BaSrPb2O6 (No. 26) was studied in DFT (r2SCAN), where its average QTAIM atomic volume of Ba equals 22.8 Å³, its average QTAIM atomic volume of Sr equals 16.9 Å³, its average QTAIM atomic volume of Pb equals 13.6 Å³ and its average QTAIM atomic volume of O equals 14.4 Å³.
Within r²SCAN+rVV10, NaTlCeCl6 (No. 163) is found to have an average QTAIM atomic volume of Na of 9.1 Å³, an average QTAIM atomic volume of Tl of 32.0 Å³, an average QTAIM atomic volume of Ce of 17.7 Å³ and an average QTAIM atomic volume of Cl of 35.5 Å³.
Within r²SCAN+rVV10, C5H13N3O3 (No. 2) is found to have an average QTAIM atomic volume of C of 8.0 Å³, an average QTAIM atomic volume of H of 5.7 Å³, an average QTAIM atomic volume of O of 15.2 Å³ and an average QTAIM atomic volume of N of 12.9 Å³.
Within r²SCAN+U, UNpO4 (R-3m) is found to have an average QTAIM atomic volume of U of 16.0 Å³, an average QTAIM atomic volume of Np of 15.7 Å³ and an average QTAIM atomic volume of O of 12.4 Å³.
YCoSi (No. 62) was studied in DFT (r2SCAN), where its average QTAIM atomic volume of Y equals 14.7 Å³, its average QTAIM atomic volume of Co equals 15.9 Å³ and its average QTAIM atomic volume of Si equals 19.8 Å³.
Ca2HfTaP4 (No. 10) was studied in DFT (r2SCAN), where its average QTAIM atomic volume of Ca equals 13.0 Å³, its average QTAIM atomic volume of Hf equals 13.3 Å³, its average QTAIM atomic volume of Ta equals 14.2 Å³ and its average QTAIM atomic volume of P equals 26.7 Å³.
Sc5Ga2As2 (No. 64) was studied in DFT (r2SCAN), where its average QTAIM atomic volume of Sc equals 12.1 Å³, its average QTAIM atomic volume of Ga equals 28.0 Å³ and its average QTAIM atomic volume of As equals 31.7 Å³.
FrPt(SO4)2 (No. 2) was studied in DFT (r2SCAN), where its average QTAIM atomic volume of Fr equals 39.0 Å³, its average QTAIM atomic volume of Pt equals 21.3 Å³, its average QTAIM atomic volume of S equals 3.7 Å³ and its average QTAIM atomic volume of O equals 16.2 Å³.